trigonal NaLa$_2$BiSe$_2$ (P$\bar{3}$m1, #164) by Meep, on r²SCAN with the gap of HSE06 → wire-grid extinction ratio at 248 nm 35.8 dB, wire-grid transmittance at 248 nm 44 %